Simulation summary

| Formula | Space group | Functional | Result |
|---|---|---|---|
| B36 O5 | Cm | r²SCAN | volume of the conventional unit cell (Z = 2) 602.7 Å³; volume per atom 7.350 Å³ |
| Br1 F2 N3 Th3 | R-3m | r2SCAN+rVV10 | volume of the conventional unit cell (hexagonal axes) 994.7 Å³; number of formula units Z 6 |
| B1 Ca1 Rh2 Zn2 | P4/mmm | r²SCAN | volume of the conventional unit cell 94.50 Å³; number of formula units Z 1 |
| Ni6Ag3Cd2In13 | P-3m1 | r²SCAN | volume of the conventional unit cell 470.6 Å³; number of atoms in the cell 24; volume per atom 19.61 Å³ |